Li4Tb3BiS8 (No. 166) by DFT (r2SCAN) (remark: 4f levels left out) => E above hull 2 meV/atom, volumetric mass density 4.83 g/cc, formation energy E_f calculated with spin–orbit coupling (SOC) -1.776 eV atom⁻¹
Chevrel phase CeMo6S8, T = 600 K by DFT (r2SCAN) => third-order force as a percentage of the second-order force for classical thermal displacements 20, percentage share of four-phonon interactions in the scattering of heat-conducting phonons 15, coherences' conductivity κ_C as a percentage of total lattice thermal conductivity 10
Cu2CdSiSe4 (No. 121) by DFT (r2SCAN) => wavenumber ν̃ of the most intense IR line 375 cm-1, band strength A of the most intense IR absorption 675 km/mol, total IR intensity 1477 km/mol, highest longitudinal-optic (LO) polar mode frequency 421 cm-1
AuAlCr4S8 (No. 216) by r2SCAN and HSE06 (remark: signs depend on the cell's orientation) => d14 -2.0 pC/N
MgCd3Se4 (No. 215), (210) surface plane, terminated by Cd (out of MgCd) over half a layer of Se, half a layer of Cd and 2 Se, from the bulk band edges by hybrid DFT (HSE06) => CBM depth below vacuum 4.13 eV
ScFeGe2 (No. 55) by DFT (r2SCAN) => E_f -0.48 eV atom⁻¹
Te2BrCl (No. 12) by r2SCAN with spin–orbit coupling => energy separation of the spin-split valence bands 0.00 meV, valence-band spin-splitting coefficient α 0.00 eV Å, CB spin splitting 0.00 meV, conduction-band spin-splitting constant α 0.00 eV Å
PtO2 (Cmce) by r2SCAN+rVV10 => E above hull 83 meV/atom, cohesive energy per atom 4.53 eV atom⁻¹, volumetric mass density 10.6 g/cc, formation energy E_f calculated with spin–orbit coupling (SOC) -0.615 eV atom⁻¹; vs lab value: PtO2 (phase not stated): density = 10200 kg/m³ (298 K), formation enthalpy = -133.98 kJ/mol (298 K)
Ta2PdTe6 (No. 12) by r2SCAN+rVV10 => N(E_F) including spin-orbit coupling 0.29 per eV per atom
Pm-3m NbIr3(110) on Pnma LaScO3(100) by r2SCAN+rVV10 with HSE06 band edges (remark: this method failed a lab check: a barrier's change between two metals on one substrate) => electron injection barrier 2.24 eV, hole injection barrier 3.60 eV
Sr5Pu3O12 (No. 38) by r2SCAN+U => magnetic moment per atom 0.50 Bohr magnetons per atom
WMoSSe3 (No. 11), freestanding sheet, 2-layer slab by r2SCAN+D3(BJ)-ATM => cleavage energy 0.34 J m-2